Computed values

Calculations on indium gallium nitride (InGa<sub>2</sub>N<sub>3</sub>) (No. 36) (temperature: 300 K) with DFT-r2SCAN yield a frequency at which the normalised accumulated lattice thermal conductivity for 100 nm crystallites reaches 50% of 132 cm^-1 and a frequency at which the normalised accumulated lattice thermal conductivity for 100 nm crystallites reaches 90% of 230 cm^-1.
Calculations on K<sub>2</sub>TeS<sub>3</sub> (No. 14) (temperature: 300 K) with r2SCAN+rVV10 yield a frequency at which the normalised accumulated lattice thermal conductivity for 100 nm crystallites reaches 50% of 32 cm^-1 and a frequency at which the normalised accumulated lattice thermal conductivity for 100 nm crystallites reaches 90% of 97 cm^-1.
Calculations on CuGaTeS (No. 9) (temperature: 300 K) with DFT-r2SCAN yield a frequency at which the normalised accumulated lattice thermal conductivity for 100 nm crystallites reaches 50% of 48 cm^-1 and a frequency at which the normalised accumulated lattice thermal conductivity for 100 nm crystallites reaches 90% of 106 cm^-1.
Calculations on strontium iron platinum oxide (Sr<sub>2</sub>FePtO<sub>6</sub>) (No. 14) (temperature: 600 K) with r2SCAN+U yield a frequency at which the normalised accumulated lattice thermal conductivity for 100 nm crystallites reaches 50% of 65 cm^-1 and a frequency at which the normalised accumulated lattice thermal conductivity for 100 nm crystallites reaches 90% of 233 cm^-1.
Calculations on CsBe4(BO3)3 (Pnma) (at 300 K) with DFT-r2SCAN yield a frequency at which the normalised accumulated lattice thermal conductivity for 100 nm crystallites reaches 50% of 168 cm^-1 and a frequency at which the normalised accumulated lattice thermal conductivity for 100 nm crystallites reaches 90% of 476 cm^-1.
With DFT-r2SCAN, we obtain for Ba<sub>2</sub>ZnSc(BO<sub>3</sub>)<sub>3</sub> (No. 2) (temperature: 300 K) a frequency at which the normalised accumulated lattice thermal conductivity for 100 nm crystallites reaches 50% of 49 cm^-1 and a frequency at which the normalised accumulated lattice thermal conductivity for 100 nm crystallites reaches 90% of 199 cm^-1.
With DFT-r2SCAN, we obtain for Ba<sub>2</sub>Pd(AsO<sub>4</sub>)<sub>2</sub> (No. 12) (temperature: 300 K) a frequency at which the normalised accumulated lattice thermal conductivity for 100 nm crystallites reaches 50% of 50 cm^-1 and a frequency at which the normalised accumulated lattice thermal conductivity for 100 nm crystallites reaches 90% of 263 cm^-1.
With r2SCAN+U, we obtain for double perovskite Sr<sub>2</sub>CrOsO<sub>6</sub> (No. 148) (temperature: 300 K) a frequency at which the normalised accumulated lattice thermal conductivity for 100 nm crystallites reaches 50% of 103 cm^-1 and a frequency at which the normalised accumulated lattice thermal conductivity for 100 nm crystallites reaches 90% of 313 cm^-1.
With DFT-r2SCAN, we obtain for Zn2SnSiN4 (I-4) (at 600 K) a frequency at which the normalised accumulated lattice thermal conductivity for 100 nm crystallites reaches 50% of 93 cm^-1 and a frequency at which the normalised accumulated lattice thermal conductivity for 100 nm crystallites reaches 90% of 148 cm^-1.
Calculations on Ca3HfZr2N6 (C2/m) (at 600 K) with DFT-r2SCAN yield a frequency at which the normalised accumulated lattice thermal conductivity for 100 nm crystallites reaches 50% of 162 cm^-1 and a frequency at which the normalised accumulated lattice thermal conductivity for 100 nm crystallites reaches 90% of 369 cm^-1.
With DFT-r2SCAN, we obtain for vanadium cobalt antimonide (V<sub>4</sub>Co<sub>5</sub>Sb<sub>5</sub>) (No. 82) (temperature: 300 K) a frequency at which the normalised accumulated lattice thermal conductivity for 100 nm crystallites reaches 50% of 73 cm^-1 and a frequency at which the normalised accumulated lattice thermal conductivity for 100 nm crystallites reaches 90% of 155 cm^-1.
Calculations on In7Te10 (R32) (at 300 K) with r2SCAN+rVV10 yield a frequency at which the normalised accumulated lattice thermal conductivity for 100 nm crystallites reaches 50% of 17 cm^-1 and a frequency at which the normalised accumulated lattice thermal conductivity for 100 nm crystallites reaches 90% of 51 cm^-1.
With DFT-r2SCAN, we obtain for Sc<sub>2</sub>O<sub>2</sub>S (No. 164) (temperature: 600 K) a frequency at which the normalised accumulated lattice thermal conductivity for 100 nm crystallites reaches 50% of 150 cm^-1 and a frequency at which the normalised accumulated lattice thermal conductivity for 100 nm crystallites reaches 90% of 310 cm^-1.
Calculations on CaLaBiFeO<sub>6</sub> (No. 7) (temperature: 300 K) with r2SCAN+U yield a frequency at which the normalised accumulated lattice thermal conductivity for 100 nm crystallites reaches 50% of 52 cm^-1 and a frequency at which the normalised accumulated lattice thermal conductivity for 100 nm crystallites reaches 90% of 312 cm^-1.
With r2SCAN+rVV10, we obtain for praseodymium bromide (PrBr<sub>3</sub>) (No. 176) (temperature: 600 K) a frequency at which the normalised accumulated lattice thermal conductivity for 100 nm crystallites reaches 50% of 49 cm^-1 and a frequency at which the normalised accumulated lattice thermal conductivity for 100 nm crystallites reaches 90% of 124 cm^-1.
Calculations on In<sub>4</sub>Se<sub>3</sub>S<sub>2</sub> (No. 12) (temperature: 300 K) with r2SCAN+rVV10 yield a frequency at which the normalised accumulated lattice thermal conductivity for 100 nm crystallites reaches 50% of 47 cm^-1 and a frequency at which the normalised accumulated lattice thermal conductivity for 100 nm crystallites reaches 90% of 116 cm^-1.
With DFT-r2SCAN, we obtain for Y2CSe (R3m) (at 600 K) a frequency at which the normalised accumulated lattice thermal conductivity for 100 nm crystallites reaches 50% of 106 cm^-1 and a frequency at which the normalised accumulated lattice thermal conductivity for 100 nm crystallites reaches 90% of 187 cm^-1.
Calculations on KPrS2 (R-3m) (at 600 K) with r2SCAN+rVV10 yield a frequency at which the normalised accumulated lattice thermal conductivity for 100 nm crystallites reaches 50% of 72 cm^-1 and a frequency at which the normalised accumulated lattice thermal conductivity for 100 nm crystallites reaches 90% of 128 cm^-1.
With DFT-r2SCAN, we obtain for β-BeO (temperature: 300 K) a frequency at which the normalised accumulated lattice thermal conductivity for 100 nm crystallites reaches 50% of 334 cm^-1 and a frequency at which the normalised accumulated lattice thermal conductivity for 100 nm crystallites reaches 90% of 530 cm^-1.
Calculations on calcium vanadium oxide (Ca<sub>2</sub>VO<sub>3</sub>) (No. 71) (temperature: 300 K) with r2SCAN+U yield a frequency at which the normalised accumulated lattice thermal conductivity for 100 nm crystallites reaches 50% of 157 cm^-1 and a frequency at which the normalised accumulated lattice thermal conductivity for 100 nm crystallites reaches 90% of 291 cm^-1.
With r2SCAN+rVV10, we obtain for cadmium arsenide (CdAs<sub>2</sub>) (No. 33) (temperature: 600 K) a frequency at which the normalised accumulated lattice thermal conductivity for 100 nm crystallites reaches 50% of 34 cm^-1 and a frequency at which the normalised accumulated lattice thermal conductivity for 100 nm crystallites reaches 90% of 97 cm^-1.
Calculations on K2Mn3S4 (P2/c) (at 300 K) with DFT-r2SCAN yield a frequency at which the normalised accumulated lattice thermal conductivity for 100 nm crystallites reaches 50% of 51 cm^-1 and a frequency at which the normalised accumulated lattice thermal conductivity for 100 nm crystallites reaches 90% of 148 cm^-1.
With r2SCAN+rVV10, we obtain for Y2Ti2O5Te2 (I4/mmm) (at 300 K) a frequency at which the normalised accumulated lattice thermal conductivity for 100 nm crystallites reaches 50% of 77 cm^-1 and a frequency at which the normalised accumulated lattice thermal conductivity for 100 nm crystallites reaches 90% of 330 cm^-1.
Calculations on Ca<sub>2</sub>NI (No. 194) (temperature: 600 K) with DFT-r2SCAN yield a frequency at which the normalised accumulated lattice thermal conductivity for 100 nm crystallites reaches 50% of 80 cm^-1 and a frequency at which the normalised accumulated lattice thermal conductivity for 100 nm crystallites reaches 90% of 220 cm^-1.